First-principles data

[rev-vdW-DF2] orthorhombic ordered Mo0.5W0.5Se0.5Te1.5 [Pmm2]: conventional cell volume = 290.9 Å³, number of atoms in the cell = 12
[DFT-PBE] Cd5SeTe4 [C2/m]: conventional cell volume = 558.5 Å³, number of formula units Z = 2
[r²SCAN+rVV10] tetragonal LaYbAs [I4/mmm]: conventional cell volume = 321.1 Å³, number of atoms in the cell = 12
[DFT-PBEsol] orthorhombic SrAgAsO4 [Cmcm]: conventional cell volume (Z = 4) = 419.1 Å³, volume per atom = 14.97 Å³
[PET-OMat-S (machine-learned potential)] rhombohedral MgNiTi2O6 [R3]: conventional cell volume (hexagonal axes) = 313.9 Å³, number of atoms in the cell = 30
[DFT-PBEsol] cubic NaAg3HfSe4 [P-43m]: conventional cell volume (Z = 1) = 241.1 Å³
[HSEsol] monoclinic Ag5MgBeAl5Te12 [C2]: conventional cell volume (Z = 2) = 1404 Å³
[DFT-PBEsol] orthorhombic Ba2Mg5Ag5 [Pmmm]: conventional cell volume (Z = 1) = 287.6 Å³